DFT results

crystal & space group & system & theory & plasma energy of the free electrons [eV] \\
\hline
BaNaSb6 & Fm-3m, #225 & wavelength: 633, thickness: 10 & PBEsol, from the optical spectrum & 6.59 \\
GaCdPt2 & P4/mmm, #123 & - & r2SCAN, from the optical spectrum & 7.04 \\
NaW2O2Br6 & Immm & - & r2SCAN+rVV10, from the optical spectrum & 1.86 \\
Nb2BaO5 & I41/amd, #141 & wavelength: 633, thickness: 10 & PBEsol, from the optical spectrum & 4.31 \\
Y2CuO2 & I4/mmm & wavelength: 555, thickness: 200 & PBEsol, from the optical spectrum & 3.75 \\
KMo3S3 & P63/m & - & r2SCAN+rVV10, from the optical spectrum & 1.87 \\
Co2LaB2 & I4/mmm, #139 & wavelength: 633, thickness: 10 & r2SCAN, from the optical spectrum & 3.83 \\
Ni6Ga2B & Fm-3m & - & r2SCAN, from the optical spectrum & 3.59 \\